DFT results

| crystal | space group | case | theory | remark | result | measured |
|---|---|---|---|---|---|---|
| MnBaSi₂S₆ | C2/c | - | DFT (r2SCAN) | - | rms displacement at 298 K (Ba, a) 0.171 Å; rms displacement at 298 K (Ba, b) 0.101 Å; rms displacement at 298 K (Ba, c) 0.118 Å; rms displacement at 298 K (Mn, a) 0.142 Å; rms displacement at 298 K (Mn, b) 0.130 Å; rms displacement at 298 K (Mn, c) 0.108 Å | - |
| CaFe2As2 | I4/mmm | (001) surface, ending in Ca over As and, on the other side, ending in As over 2 Fe | DFT (r2SCAN) | - | mean surface energy 0.99 J/m²; mean tensile surface stress averaged over directions 0.1 N/m | - |
| gamma-CuTi | P4/nmm | - | hybrid DFT (HSE06) | - | bulk modulus in HSE06 140 GPa; shear modulus in HSE06 69 GPa; Young's modulus in HSE06 178 GPa | CuTi (amorphous): Young's modulus = 96.7 GPa (293 K) |
| Sn₂Rh₂Sr | I4/mmm | - | DFT (r2SCAN) | - | states at Fermi level with spin-orbit coupling 0.33 per eV per atom | - |
| (Al₂O₃)₀.₅₁₅(TiO₂)₀.₂₈₈(BaO)₀.₁₉₇ glass | - | - | r²SCAN+rVV10 | a learned potential made the glass | electronic dielectric constant 3.23; static dielectric constant 11.1 | - |
| W₃Te₄Se₂ | P3m1 | - | r²SCAN+rVV10 | - | nearest neighbours (W–Se) 2.56 Å; nearest neighbours (W–Te) 2.71 Å | - |
| Bi₃AgRhTiCa | P2₁/m | - | DFT (r2SCAN) | - | volume 25.3 Å³ per atom | - |
| Pd₃Ag₅ | C2/m | - | EAM (force field) | - | bulk modulus 123 GPa | - |
| Hg₃Se₂Cl₂ | I2₁3 | interstitial Cl, at the chemical potential limit most favorable to the defect | r²SCAN+rVV10 with HSE06 band edges | - | formation energy with Fermi level in mid gap 1.28 eV | - |
| PdIr₄La₆ | I-42m | - | DFT (r2SCAN) | - | states at Fermi level with spin-orbit coupling 0.57 per eV per atom | - |
| CaFeCoP2 | I-4m2 | - | MACE-MPA-0 (machine-learned potential) | - | volume 14.2 Å³ per atom | - |
| MgLa₂SiO₆ | R-3 | at T = 300 K | DFT (r2SCAN) | - | frequency below which heat is carried in 100 nm grains (50%) 137 cm-1; frequency below which heat is carried in 100 nm grains (90%) 505 cm-1 | - |
| GaCuLa | Pnma | - | DFT (r2SCAN) | - | states at the Fermi level per eV per atom of its element (La 5d) 0.69; states at the Fermi level per eV per atom of its element (La 4f) 0.10; states at the Fermi level per eV per atom of its element (Cu 3d) 0.12; states at the Fermi level per eV per atom of its element (Ga 4s) 0.025; states at the Fermi level per eV per atom of its element (Ga 4p) 0.69 | - |
| NbS₂Br₂ | C2/m | - | r²SCAN+rVV10 | - | formation energy -1.01 eV per atom | - |
| Ag₂K₄AsP | Amm2 | - | r²SCAN+rVV10 | - | field gradient Vzz (P) -2.65 ×10²¹ V/m²; field gradient's asymmetry (P) 0.47 | - |
| a-Er₀.₅Ga₀.₅O₀.₉₁N₀.₃₉ on a 4H-SiC substrate | - | - | DFT (r2SCAN) | a learned potential made the glass | insulator density 7.300 g/cm³; insulator's optical permittivity 4.298 | - |
| MgPd9Sn2 | P4/mmm | - | DFT (r2SCAN) | - | resistivity times mean free path along worst axis 15.3 ×10⁻¹⁶ Ω m² | - |
| Cr₂VSi₆ | C222 | - | DFT (r2SCAN) | - | mean field temperature 91 K; Curie Weiss temperature 91 K; magnon bandwidth 167 meV | - |
| TaPd8Au2 | C2/m | - | DFT (r2SCAN) | - | elastic constant (C46) -3.5 GPa | - |
| BaSi6N8 | Imm2 | - | DFT (r2SCAN) | - | highest phonon frequency 1191 cm-1; highest longitudinal phonon frequency at gamma 1191 cm-1; mean phonon frequency 559 cm-1; Debye temperature of the mean phonon frequency 1072 K; widest phonon gap 53 cm-1; zero point energy 103.9 meV/atom | - |
| dyscrasite (Ag₃Sb) | Pmm2 | (010)-oriented surface, top layer 2 Ag, then AgSb and, on the other side, top layer AgSb, then 2 Ag | DFT (r2SCAN) | - | mean surface energy 0.70 J/m²; mean tensile surface stress averaged over directions 2.2 N/m | - |
| BeCu₂GeSe₄ | I-4 | - | hybrid DFT (HSE06) | - | computed least direct gap 1.44 eV; computed band gap with spin-orbit coupling 1.30 eV | - |
| wurtzite ZnS | P63mc | (11-20) surface | r²SCAN+rVV10 | - | surface energy 0.64 J/m² | - |
| InIrRuZr | F-43m | - | DFT (r2SCAN) | metallic, and in good metals electrons carry most of the heat | bulk over shear modulus 1.99; longitudinal sound speed 5.29 km/s; transverse sound speed 2.91 km/s; mean sound speed 3.24 km/s; Debye temperature 376 K; minimum lattice thermal conductivity 0.94 W/(m K) | - |